DFT results

r2SCAN+rVV10 predicts that Co2Si(101) (Pnma) on top of Dy2O3(110) (Ia-3) (remark: this method failed a lab check: work of separation) has an interfacial work of separation of 1.77 J/m2.
HSEsol gives MgBe2F6 in C2/c, no. 15 a net magnetic moment μ of 0.00 μ_B/atom.
r2SCAN gives a neutral vacancy on the N sublattice in γ-Nb4N3 (N-rich growth conditions) a ΔE_f of 2.47 eV.
r2SCAN+rVV10 predicts that an InSbS4(001) slab in P2/m, no. 10 (top layer 2 S, then InSb, from the bulk band edges) has a surface electron affinity of 6.03 eV.
r2SCAN with HSE06 band edges predicts that interstitial H in Be2SnGeP4 in I-4 (in the growth that favours it most) has a defect formation energy at mid-gap of 1.79 eV.
r2SCAN+rVV10 gives HgThCl6 in R-3 an enthalpy of formation of -1.85 eV per atom.
r2SCAN gives Heusler YPd2Bi a nearest-neighbour Pd–Bi distance of 2.98 Å and a nearest-neighbour Y–Pd distance of 2.98 Å.
r2SCAN predicts that LiSAF (LiSAF) has an upper limit of the phonon spectrum of 709 1/cm, a highest longitudinal-optic mode frequency at the Brillouin zone centre of 709 1/cm, an average phonon wavenumber of 312 1/cm, a θ_D (from mean phonon frequency) of 599 K, a widest phononic band gap of 61 1/cm and a ZPE of 58.1 meV/atom.
HSE06 + spin-orbit coupling predicts that conduction electrons in Mg8ZnN6 in P6_3/mcm, no. 193 has a Seebeck coefficient at room temperature and a carrier concentration of 1e+18 cm⁻³ of -289 uV/K, a Seebeck coefficient at room temperature and a carrier concentration of 1e+19 cm⁻³ of -117 uV/K and a Seebeck coefficient at room temperature and a carrier concentration of 1e+20 cm⁻³ of -30 uV/K.
r2SCAN predicts that Mg8SbAs3N2 in Amm2, no. 38 has an electronic density of states near the Fermi level (within about 0.4 eV) of 0.430 states/eV per atom and a mixing enthalpy with respect to I4/mmm Mg4Sb2N and I4/mmm Mg4As2N of 13.63 meV/atom.
r2SCAN+rVV10 gives a Bi2OS2(40-1) slab in C2/m, no. 12 (top layer a half-occupied layer of Bi, then S (out of OS), O (out of OS), a half-occupied layer of Bi and S) an offset of the empty surface band minimum below the bulk CBM of 0.18 eV and an azimuthally averaged tensile surface stress of -0.1 N/m.
r2SCAN gives Bi3IrO7 in Cmcm, no. 63 a density of states at the Fermi energy of 0.26 per eV per atom.
r2SCAN gives Cu5ZnAl2 in I41/amd a R(450 nm) of 53 %, a R(550 nm) of 38 %, a R(633 nm) of 70 % and a R(650 nm) of 82 %.
BEEF-vdW gives a CaGa2Al(001) slab in Pnma, no. 62 (11.2-Å-thick slab) an electronic density of states near the Fermi level (within about 0.2 eV) of 0.332 states/eV per atom.
r2SCAN gives Ag6MgS4 in P42/nmc a ΔE(VB1–VB2) of 0.15 eV.
r2SCAN gives RbNa2SbO4 in I-42m, no. 121 ((001) in-plane biaxial strain of +1%) a minimum optical phonon frequency ω_min at the Γ point (imaginary modes negative) of 105.4 1/cm, a mean clamped-ion dielectric constant of 2.701, an isotropically averaged refractive index n(λ → ∞) of 1.644 and a double refraction (n_e − n_o) of 0.016.